Q: What does LDA give for SiTi in I-4m2?
A: The volume of the unit cell is 60.19 Å³ and the number of atoms in the cell is 4.